r2SCAN predicts that the magnesium gallium rhodium oxide MgGaRhO4 (Imma, orthorhombic) has a vibrational free energy (50 K) of 75 meV/atom, a vibrational free energy (100 K) of 75 meV/atom, a vibrational free energy (200 K) of 69 meV/atom, a vibrational free energy (298 K) of 57 meV/atom, a vibrational free energy (600 K) of -15 meV/atom and a vibrational free energy (1000 K) of -165 meV/atom.

r2SCAN+rVV10 gives a-Si0.54Mg0.26Ti0.2O1.74 (remark: a learned potential made the glass) a density of 2.834 g/cm³, a Young's modulus of 86.967 GPa, a mean coordination of the cations of 4.472, a mean bond length of 1.809 Å and a formation energy of -3.029 eV/atom.